DFT results

formula; space group; method; result
CuCd2GaTe4; No. 121; r²SCAN; "cell volume 498.1 Å³; number of formula units Z 2; volume per atom 31.13 Å³"
Ga4AlAs2Sb3; No. 8; r2SCAN+rVV10; "cell volume 520.9 Å³; number of formula units Z 2"